{"compound": "PtIrTeSe3", "space_group": "Pm, no. 6", "method": "r²SCAN", "ΔH_f [eV atom⁻¹]": -0.38}